First-principles data

formula; symmetry; case; functional; remark; result
Sr2PdSn2; C2/m; -; r2SCAN; -; "modulus of rigidity 23.9 GPa; Young's modulus of elasticity 61.7 GPa; Poisson's coefficient ν 0.29; mass density 5.95 g/cc; bulk modulus −V(∂P/∂V) 48.1 GPa; universal anisotropy index A^U 0.36"
Fe2Ni7; P-62m; -; r2SCAN; -; "ωp 5.73 eV; Fermi velocity vF (rms) 4.17 ×10⁵ m/s; electrical resistivity times electron MFP 8.44 ×10⁻¹⁶ Ω m²; plasma frequency along the direction where it is lowest 5.05 eV; highest plasma frequency ωp in any direction 6.90 eV; ρ × λ (best axis) 4.66 ×10⁻¹⁶ Ω m²"
Tl2Ac2US6; C2/m; -; r2SCAN+rVV10; -; magnitude of ms(U) with SOC 1.78 μ_B
Au2CdPbS2Se2; Fmm2; -; PBEsol; -; DOS near EF (about ±0.2 eV) 0.427 states/eV per atom
C15H10BrFO; P-1; -; r2SCAN+rVV10; -; "Vzz at the O nucleus -17.3 ×10²¹ V/m²; ηQ(O) 0.14; modulus of the oxygen nuclear quadrupole coupling e²Qq/h 10.7 MHz; highest zero-field quadrupole resonance frequency of the O nuclei 3.20 MHz; Vzz at the Br nucleus 73.5 ×10²¹ V/m²; ηQ(Br) 0.09"
Cs7O; P-6m2; -; r2SCAN; -; "imaginary part of the dielectric constant due to interband transitions at 0.5 eV 7.7; imaginary part of the dielectric constant due to interband transitions at 0.75 eV 2.8; imaginary part of the dielectric constant due to interband transitions at 1 eV 1.7; imaginary part of the dielectric constant due to interband transitions at 1.25 eV 1.2; imaginary part of the dielectric constant due to interband transitions at 1.5 eV 0.77; imaginary part of the dielectric constant due to interband transitions at 2 eV 0.56"
LaMnCoSi2; I-4m2; (001) surface, top layer Si, then MnCo; r2SCAN; -; E_vac − EF 4.96 eV
RuAl2; Fddd; +0.5% biaxial strain parallel to (100); MACE-MPA-0 (machine-learned potential); without LO-TO splitting; maximum zone-center phonon frequency (no LO-TO splitting) 370 cm⁻¹
LiMg2RuH7; P63/mmc; (0001) surface, top layer 3 H, then Mg, from the bulk band edges; HSE06; -; surface ionization potential (IP) 6.27 eV
Heusler Ni2MnGe; Fm-3m; -; r2SCAN; -; "Ni-3d N(EF) per eV per Ni atom 0.59; Mn-3d N(EF) per eV per Mn atom 0.30; Ge-4s N(EF) per eV per Ge atom 0.056; Ge-4p N(EF) per eV per Ge atom 0.37"
Fe2Co3Ni2; C2/m; (001) surface, top layer Co, then Ni; r2SCAN; -; E_vac − EF 4.25 eV
MnAs2Se2; P-3m1; -; HSE06; -; calculated energy band gap 0.00 eV